Within DFT-r2SCAN, rhombohedral ZrZn (space group R-3m, No. 166) is found to have a heat of formation of -0.30 eV atom⁻¹. Within DFT-PBE, trigonal CaMgAsH (space group P3m1, No. 156) is found to have a mass density of 2.95 g/cc, a formation energy with respect to competing phases of 97 meV per atom and a crystal binding energy relative to isolated atoms of 2.87 eV atom⁻¹. A 2D form of monoclinic In3Se2S (space group Cm, No. 8) (thickness of 2 layers) was studied in PBE+D3(BJ), where its cleaving energy equals 0.31 J/m^2. orthorhombic BaCuCrS3 (space group Cmcm, No. 63) was studied in DFT-r2SCAN, where its bulk elastic modulus equals 69 GPa.